{"compound": "HgCd2S3", "space_group": "Imm2, No. 44", "method": "r2SCAN", "net moment [μB/formula unit]": 0.00}